Simulation summary

ScRh3 (space group Pm-3m) / revPBE+D3 / unit cell volume 57.52 Å³ / number of formula units Z 1
Cd₂Al₈Sb₂AsP₅Se₂ (space group Pm) / r²SCAN / volume of the unit cell 475.0 Å³ / number of formula units Z 1
MoRu (space group Pmmn) / SG4 / unit cell volume 57.55 Å³ / number of atoms in the cell 4 / volume per atom 14.39 Å³
Zn2RhCu (space group P4mm) / PBEsol / conventional cell volume (Z = 1) 51.63 Å³
Ti₃SiO₈ (space group Immm) / r²SCAN / unit-cell volume (24 atoms) 234.2 Å³
MnAuNbS₄ (space group P3m1) / r2SCAN+rVV10 / volume of the unit cell (Z = 3) 387.7 Å³ / volume per atom 18.46 Å³
Si3C (space group P63mc) / rev-vdW-DF2 / cell volume 119.3 Å³ / number of atoms in the cell 8 / volume per atom 14.91 Å³
CoNi (space group P-6m2) / PET-OMat-S (machine-learned potential) / conventional cell volume 21.60 Å³ / number of formula units Z 1
YMgGa (space group P-62m) / r²SCAN / unit cell volume 202.0 Å³ / number of formula units Z 3 / volume per atom 22.45 Å³
V₆InSn (space group Amm2) / r²SCAN / unit-cell volume 250.9 Å³ / number of formula units Z 2 / volume per atom 15.68 Å³
rock-salt TaC (space group Fm-3m) / PBEsol / cell volume V (8 atoms) 87.75 Å³
CsNbCl₆ (space group R-3m) / r²SCAN / cell volume (hexagonal axes) 773.4 Å³ / number of atoms in the cell 24
V₂CuGa (space group P2₁/m) / r²SCAN / unit-cell volume 105.3 Å³ / number of atoms in the cell 8 / volume per atom 13.16 Å³
CoRuAg (space group I4mm) / PBEsol / unit cell volume 80.37 Å³ / number of atoms in the cell 6
MgAgVO₄ (space group I-4) / HSE06 / conventional cell volume 219.1 Å³ / number of atoms in the cell 14
hexagonal CrSi₂ / r²SCAN / unit cell volume (Z = 3) 104.2 Å³
CaB₄O₇ (space group Pmn2₁) / r²SCAN / cell volume 193.7 Å³ / number of formula units Z 2
alpha-GeSe (space group Pnma) / rev-vdW-DF2 / volume of the conventional unit cell 189.0 Å³ / number of formula units Z 4
AsSeI (space group P63mc) / vdW-DF3-opt2 / unit cell volume (6 atoms) 171.7 Å³
Pd2AuIn2 (space group P3m1) / PET-OMat-S (machine-learned potential) / unit cell volume 100.2 Å³ / number of atoms in the cell 5
Bi16Sc15InO48 (space group R3) / r2SCANh / volume of the unit cell (hexagonal axes) 3317 Å³ / number of formula units Z 3 / volume per atom 13.82 Å³
Li₂AgAl (space group F-43m) / MACE-MPA-0 (machine-learned potential) / unit cell volume (Z = 4) 249.4 Å³
BiInS2 (space group P4/nmm) / HSE06 / unit-cell volume 217.2 Å³ / number of atoms in the cell 8 / volume per atom 27.15 Å³
ZnInF₆ (space group R-3) / PBEsol / cell volume (hexagonal axes, Z = 3) 331.6 Å³
Ni₃Si₄ (space group C2/m) / PET-OMat-S (machine-learned potential) / cell volume V 178.7 Å³ / number of formula units Z 2
NbNi₄ (space group I4/m) / PBE / volume of the conventional unit cell (Z = 2) 121.7 Å³ / volume per atom 12.17 Å³
W₂MoO₉ (space group Cmmm) / PBE / cell volume 368.9 Å³ / number of formula units Z 2
ScCl₃ (space group R-3) / r2SCAN+D4 / volume of the unit cell (hexagonal axes, Z = 6) 625.9 Å³ / volume per atom 26.08 Å³
MgZnO₂ (space group P3m1) / PBEsol+U+D4 / volume of the unit cell 113.1 Å³ / number of formula units Z 3
Y₂AlIr₃ (space group R-3m) / PBEsol / cell volume V (hexagonal axes) 314.9 Å³ / number of formula units Z 3 / volume per atom 17.50 Å³
TaSi₅C₆ (space group P3m1) / PET-OMAD-S (machine-learned potential) / conventional cell volume 131.7 Å³ / number of formula units Z 1 / volume per atom 10.98 Å³
black dioptase (CuSiO₃) / r²SCAN / unit cell volume (hexagonal axes) 1400 Å³ / number of formula units Z 18 / volume per atom 15.56 Å³